First-principles data

## PdAu3Zn (space group P-1)
DFT-r2SCAN results
bulk modulus B: 152 GPa

## CsCoScSe3 (space group Cmcm)
r2SCAN+rVV10 shifted to the HSE06 gap results
n_∞: 2.46
high-frequency dielectric constant: 6.04
real part of the complex refractive index at 589 nm: 2.98
optical anisotropy Δn in the long-wavelength limit: 0.349
optical birefringence at 589 nm: 1.023
photon energy hν at the 1 per micron onset of direct absorption: 2.12 eV

## iron(III) tantalate (space group P2/c)
DFT-HSE06 results
calculated band gap E_g: 3.7 eV

## ZrCoGe₂ (space group P4/nmm)
DFT-r2SCAN results
modulus of elasticity in shear: 84.2 GPa
E-modulus: 204 GPa
Poisson's ratio σ: 0.21
theoretical density: 7.59 g cm⁻³
bulk modulus −V(∂P/∂V): 118 GPa
universal anisotropy index A^U: 0.42

## C6H4N4O2Zn (space group P212121)
r2SCAN+rVV10 results
conduction-band effective mass: 7.40 m_e

## Y₂Zn₃Ga₂ (space group C2/m)
DFT-r2SCAN results
PDOS(E_F) of yttrium 4d orbitals per eV per atom of Y: 0.72
PDOS(E_F) of zinc 3d orbitals per eV per atom of Zn: 0.011
PDOS(E_F) of gallium 4s orbitals per eV per atom of Ga: 0.015
PDOS(E_F) of gallium 4p orbitals per eV per atom of Ga: 0.31

## Al₂GeO₅ (space group Cmcm)
r2SCAN shifted to the HSE06 gap results
photon energy hν at the 1 per micron onset of direct absorption: 6.34 eV
calculated energy difference ΔE (absorption onset minus band gap): 0.32 eV
photon energy hν at the 10 per micron onset of direct absorption: 6.93 eV
direct-transition absorption coefficient α(589 nm): 0.00 per μm
ideal solar cell efficiency for a 0.5 μm thick absorber with direct absorption only: 0.0 %

## Sr₂Au₂Sb (space group C2/m)
r2SCAN+rVV10 results
zz component of the Sb electric-field-gradient tensor in its principal axis system: -16.3 ×10²¹ V/m²
EFG asymmetry (Sb): 0.49
unsigned quadrupole coupling constant (QCC) of Sb: 214 MHz
highest NQR transition frequency for Sb: 61.4 MHz

## PbSe₃ (space group P2₁/m)
r2SCAN+rVV10 results
bulk modulus B: 20 GPa

## Ca₃MnO₄ (space group Pmmm)
r2SCAN+U results
conduction-band effective mass: 0.80 m_e

## NbV₅(PO₄)₆ (space group P1)
r2SCAN+U results
energy above the ground-state hull: 20 meV per atom
theoretical density: 3.42 g cm⁻³

## HoNi₄Au (space group F4̄3m)
DFT-r2SCAN results
mean atoms-in-molecules (AIM) basin volume for Ho: 13.6 Å³
mean atoms-in-molecules (AIM) basin volume for Ni: 12.2 Å³
mean atoms-in-molecules (AIM) basin volume for Au: 19.6 Å³